First-principles data

Calculations on AlZn3Ca2 [No. 8] with r2SCAN meta-GGA yield a mean Ca-site bond distance (CN = 16) of 3.358 Å.